Calculated properties

| Formula | Space group | Theory | Result |
|---|---|---|---|
| In9Sc2Y | P4/mmm, no. 123 | r²SCAN | interband ε2 (0.5 eV) 45; interband ε2 (0.75 eV) 21; interband ε2 (1 eV) 41; interband ε2 (1.25 eV) 43; interband ε2 (1.5 eV) 40; interband ε2 (2 eV) 27 |
| InCuNb | I4mm, no. 107 | r²SCAN | interband ε2 (3 eV) 25; interband ε2 (5 eV) 12 |
| ZrPdPt4 | C2/m | r²SCAN | interband ε2 (3 eV) 15; interband ε2 (5 eV) 9.2 |
| Zr2ScC2 | Immm, no. 71 | r²SCAN | interband ε2 (0.5 eV) 17; interband ε2 (0.75 eV) 22; interband ε2 (1 eV) 19; interband ε2 (1.25 eV) 19; interband ε2 (1.5 eV) 15; interband ε2 (2 eV) 11 |
| Ag2CuMg3Y3 | P-62m, no. 189 | r²SCAN | interband ε2 (3 eV) 7.0; interband ε2 (5 eV) 5.5 |
| ZnRhCrTi | F-43m, no. 216 | r²SCAN | interband ε2 (0.5 eV) 31; interband ε2 (0.75 eV) 23; interband ε2 (1 eV) 19; interband ε2 (1.25 eV) 32; interband ε2 (1.5 eV) 40; interband ε2 (2 eV) 26 |
| Y6InAl | P4/mmm | r²SCAN | interband ε2 (3 eV) 8.0; interband ε2 (5 eV) 8.3 |
| Y3Mg3Rh2Au | P-62m | r²SCAN | interband ε2 (0.5 eV) 85; interband ε2 (0.75 eV) 52; interband ε2 (1 eV) 39; interband ε2 (1.25 eV) 39; interband ε2 (1.5 eV) 23; interband ε2 (2 eV) 21 |
| Sn2Ni2Mg | Pmmn, no. 59 | r²SCAN | interband ε2 (3 eV) 12; interband ε2 (5 eV) 9.0 |
| AlGa12Y3 | P4/mmm, no. 123 | r²SCAN | interband ε2 (3 eV) 13; interband ε2 (5 eV) 5.0 |
| Ga7Ag2La3 | R-3m, no. 166 | r²SCAN | interband ε2 (0.5 eV) 51; interband ε2 (0.75 eV) 39; interband ε2 (1 eV) 46; interband ε2 (1.25 eV) 47; interband ε2 (1.5 eV) 39; interband ε2 (2 eV) 29 |
| Au3Mg9Ca | C2/m, no. 12 | r²SCAN | interband ε2 (3 eV) 6.0; interband ε2 (5 eV) 2.6 |
| Al2Pt7Sr3 | R-3m, no. 166 | r²SCAN | interband ε2 (0.5 eV) 71; interband ε2 (0.75 eV) 59; interband ε2 (1 eV) 39; interband ε2 (1.25 eV) 42; interband ε2 (1.5 eV) 26; interband ε2 (2 eV) 17 |
| CaPd | Cmcm | r²SCAN | interband ε2 (3 eV) 7.2; interband ε2 (5 eV) 4.3 |
| LaZr8 | I4/mmm | r²SCAN | interband ε2 (3 eV) 16; interband ε2 (5 eV) 6.2 |
| Sn3GaBa2 | Cm, no. 8 | r²SCAN | interband ε2 (3 eV) 16; interband ε2 (5 eV) 7.1 |
| MgHfZr | I4mm | r²SCAN | interband ε2 (0.5 eV) 45; interband ε2 (0.75 eV) 44; interband ε2 (1 eV) 39; interband ε2 (1.25 eV) 31; interband ε2 (1.5 eV) 29; interband ε2 (2 eV) 27 |
| Sn2Rh3Ac | P6/mmm, no. 191 | r²SCAN | interband ε2 (3 eV) 9.4; interband ε2 (5 eV) 8.1 |
| Sc6Ru5Sb | Immm | r²SCAN | interband ε2 (0.5 eV) 74; interband ε2 (0.75 eV) 49; interband ε2 (1 eV) 38; interband ε2 (1.25 eV) 28; interband ε2 (1.5 eV) 21; interband ε2 (2 eV) 15 |
| cubic Laves phase Fe2Lu | - | r²SCAN | interband ε2 (0.5 eV) 41; interband ε2 (0.75 eV) 32; interband ε2 (1 eV) 30; interband ε2 (1.25 eV) 26; interband ε2 (1.5 eV) 22; interband ε2 (2 eV) 26 |
| pyrite-type PtSb2 | Pa-3 | r²SCAN | interband ε2 (3 eV) 28; interband ε2 (5 eV) 8.1 |
| Sn3Y2 | P4/m, no. 83 | r²SCAN | interband ε2 (0.5 eV) 75; interband ε2 (0.75 eV) 43; interband ε2 (1 eV) 40; interband ε2 (1.25 eV) 39; interband ε2 (1.5 eV) 34; interband ε2 (2 eV) 24 |
| Al6Ga2Ag3 | R-3m, no. 166 | r²SCAN | interband ε2 (0.5 eV) 230; interband ε2 (0.75 eV) 109; interband ε2 (1 eV) 83; interband ε2 (1.25 eV) 64; interband ε2 (1.5 eV) 47; interband ε2 (2 eV) 26 |
| InRu2La2 | C2/c, no. 15 | r²SCAN | interband ε2 (3 eV) 16; interband ε2 (5 eV) 7.6 |
| In4Rh2CaSr | Amm2, no. 38 | r²SCAN | interband ε2 (3 eV) 11; interband ε2 (5 eV) 5.3 |
| PdW4V5 | P4/mmm, no. 123 | r²SCAN | interband ε2 (0.5 eV) 119; interband ε2 (0.75 eV) 80; interband ε2 (1 eV) 63; interband ε2 (1.25 eV) 46; interband ε2 (1.5 eV) 34; interband ε2 (2 eV) 23 |
| SnAg2YSe4 | P2/m, no. 10 | r²SCAN | interband ε2 (0.5 eV) 0.06; interband ε2 (0.75 eV) 1.4; interband ε2 (1 eV) 2.4; interband ε2 (1.25 eV) 2.6; interband ε2 (1.5 eV) 3.9; interband ε2 (2 eV) 7.0 |
| Sn8IrLa2 | P4/mmm, no. 123 | r²SCAN | interband ε2 (0.5 eV) 94; interband ε2 (0.75 eV) 61; interband ε2 (1 eV) 75; interband ε2 (1.25 eV) 56; interband ε2 (1.5 eV) 41; interband ε2 (2 eV) 25 |
| CoNi2Rh | I4/mmm | r²SCAN | interband ε2 (0.5 eV) 43; interband ε2 (0.75 eV) 40; interband ε2 (1 eV) 44; interband ε2 (1.25 eV) 45; interband ε2 (1.5 eV) 36; interband ε2 (2 eV) 30 |
| Ni3Mg2Sc2 | R-3m, no. 166 | r²SCAN | interband ε2 (0.5 eV) 50; interband ε2 (0.75 eV) 39; interband ε2 (1 eV) 46; interband ε2 (1.25 eV) 27; interband ε2 (1.5 eV) 22; interband ε2 (2 eV) 13 |
| Sc2Ni2Rh4B | I4/mmm | r²SCAN | interband ε2 (0.5 eV) 45; interband ε2 (0.75 eV) 35; interband ε2 (1 eV) 22; interband ε2 (1.25 eV) 24; interband ε2 (1.5 eV) 24; interband ε2 (2 eV) 26 |
| Zn6AuNi | C2/m, no. 12 | r²SCAN | interband ε2 (3 eV) 17; interband ε2 (5 eV) 4.9 |